Computed values

monoclinic CoNi2Cu2 (C2, monoclinic) was studied in DFT-PBEsol, where its unit cell volume (Z = 2) equals 107.4 Å³.

tetragonal CeCu2Si2 (I4/mmm, tetragonal) was studied in DFT (r2SCAN), where its cell volume (10 atoms) equals 161.3 Å³.

Within DFT (r2SCAN), orthorhombic scandium molybdate is found to have a cell volume V (68 atoms) of 1236 Å³ and a volume per atom of 18.17 Å³.

cubic Ga4PN3 (P-43m, cubic) was studied in DFT (r2SCAN), where its cell volume V equals 107.3 Å³ and its number of atoms in the cell equals 8.

monoclinic BiAsO3 (P2_1/m, monoclinic) was studied in DFT (r2SCAN), where its conventional cell volume equals 145.3 Å³ and its number of atoms in the cell equals 10.

rhombohedral Sr2RhGa (R3m, rhombohedral) was studied in r²SCAN+D3(BJ), where its unit cell volume (hexagonal axes) equals 386.3 Å³ and its number of atoms in the cell equals 12.

Within r²SCAN+U+rVV10, trigonal Tl3AgMn2Cl8 (P-3m1, trigonal) is found to have a unit cell volume of 394.7 Å³ and a number of atoms in the cell of 14.

cubic BaSiSO6 (F-43m, cubic) was studied in DFT-PBEsol, where its unit-cell volume (Z = 4) equals 375.3 Å³.

Within PBEsol+D3, BiInSe2Te (R3m) is found to have a cell volume V (hexagonal axes) of 404.7 Å³ and a number of formula units Z of 3.

tetragonal Fe4Ni5 (I4/mmm, tetragonal) was studied in DFT (r2SCAN), where its unit cell volume equals 199.4 Å³ and its number of formula units Z equals 2.

orthorhombic ordered In0.25Ga0.75N (Pmm2, orthorhombic) was studied in GFN1-xTB (tight binding), where its conventional cell volume (8 atoms) equals 110.6 Å³.

tetragonal PrMg2 (I4/mmm, tetragonal) was studied in DFT (r2SCAN), where its conventional cell volume (6 atoms) equals 164.1 Å³ and its volume per atom equals 27.35 Å³.

Within SevenNet-0+D3(BJ) (machine-learned potential), orthorhombic Al4SnSiO10 (Amm2, orthorhombic) is found to have a unit-cell volume of 326.8 Å³ and a number of formula units Z of 2.

rhombohedral BeZn4S5 (R3m, rhombohedral) was studied in DFT-PBEsol, where its conventional cell volume (hexagonal axes) equals 546.4 Å³ and its number of formula units Z equals 3.

Within DFT (r2SCAN), monoclinic Sr3MgCo2O6 (C2, monoclinic) (remark: not the ground state) is found to have a volume of the unit cell (24 atoms) of 363.7 Å³.

Within DFT (r2SCAN), hexagonal TaCoGa (P-6m2, hexagonal) is found to have a volume of the conventional unit cell of 42.06 Å³ and a number of formula units Z of 1.